First-principles data

formula & space group & system & method & remark & defect formation enthalpy ΔHf [eV] \\
\hline
HgZn2S3 & R3 & neutral zinc-on-mercury antisite (site 1 of 2), 24-atom supercell, elemental reference states & WC & doubtful: it includes the strain energy of another functional's geometry & -1.26 \\
In3Ga3Se5Te & P3m1 & neutral Ga vacancy (site 1 of 3), 48-atom cell, from the pure elements & PBEsol+D3 & doubtful: it includes the strain energy of another functional's geometry & 2.08 \\
larnite (C2S) & - & neutral calcium vacancy, 4e site (0.3, 0.66, 0.57), under Ca-rich conditions & r²SCAN & - & 9.26 \\
Zn6S5Se & P31m & neutral zinc vacancy (site 2 of 3), 36-atom supercell, elemental reference states & PBEsol+D3 & doubtful: it includes the strain energy of another functional's geometry & 4.04 \\
Y3AgGa12 & P4/mmm & neutral silver-on-yttrium antisite (site 2 of 2), 32-atom supercell, elemental reference states & r²SCAN & - & 3.17 \\